Formula & Space group & Theory & Fermi-surface rms of the electron group velocity [×10⁶ m/s] & Logarithmic average phonon frequency ω$_{log}$ [meV] & Root-mean-square phonon energy ħω_2 weighted by electron–phonon coupling [meV] & EPC constant λ × second moment of the phonon energy ⟨ω²⟩ [meV²] & Phonon energy ħω where cumulative λ(ω) reaches λ/2 [meV] & ħω_max [meV] \\
\hline
LaPtSi2 & Cmcm & PBEsol + spin-orbit coupling & 0.59 & 19 & 24 & 220 & 20 & 47 \\